Calculated properties

Crystal  Space group  System  Method  Result
KCdAs  P4/nmm  -  HSE06  theoretical minimum direct energy gap 0.90 eV
InGa7N8  Cm  -  HSE06  ε_inf 5.34; index of refraction 2.31; optical birefringence 0.033; normal-incidence reflectivity from ε_∞ 0.157; electronic contribution to the polarizability 26.8 Å³ per formula unit
SrHfGe2O7  C2  600 K  r²SCAN  intragrain lattice thermal conductivity along a for a grain size of 100 nm 1.7 W/m-K; b-axis lattice thermal conductivity of a single 100 nm grain 1.2 W/m-K; lattice thermal conductivity κ_L of an individual 100 nm crystallite along the c axis 1.8 W/m-K
(100) SrCu(OH)4·H2O surface  P2/c  a half-occupied layer of O termination above H and H  r²SCAN  E_surf 0.26 J/m²